Calculations on Cs2CaGeCl6 [Fm-3m] with r²SCAN+rVV10 shifted to the HSE06 gap yield a refractive index at long wavelengths of 1.82, an electronic permittivity of 3.31, a refractive index at 589 nm of 1.86, a Abbe number of 26, an onset of direct absorption at 1 per μm of 4.71 eV and a theoretical onset above band gap of 0.00 eV.
With DFT-r2SCAN, we obtain for Bi3Ni18AsS16 [I4/mmm] an interband ε2 (3 eV) of 10 and an interband ε2 (5 eV) of 7.4.
Calculations on trigonal HgTe [P3221] with HSE06 with spin–orbit coupling yield a undoped Seebeck coefficient (a, 600 K) of -362 μV/K, a undoped Seebeck coefficient (a, 900 K) of -233 μV/K, a undoped Seebeck coefficient (c, 600 K) of -665 μV/K and a undoped Seebeck coefficient (c, 900 K) of -499 μV/K.
With r²SCAN with spin–orbit coupling, we obtain for holes in half-Heusler SnAuSc [F-43m] (remark: The undoped crystal's own electrons and holes change the coefficient by 10 μV/K or more up to 10¹⁹ per cm³ at 300 K, up to 10²⁰ at 600 K and up to 10²⁰ at 900 K, and the second set's often at heavier doping and lower temperature too. Those values, of which some even have their sign reversed, hang on the gap, and on giving electrons and holes the same relaxation time. r2SCAN usually makes a gap too narrow. HSE06 gives these bands a gap of 0.17 eV) a Seebeck coefficient at 600 K (doping 1e+18 per cm³) of -23 μV/K, a Seebeck coefficient at 600 K (doping 1e+19 per cm³) of 4 μV/K, a Seebeck coefficient at 600 K (doping 1e+20 per cm³) of 138 μV/K and a Seebeck coefficient at 600 K (doping 1e+21 per cm³) of 61 μV/K.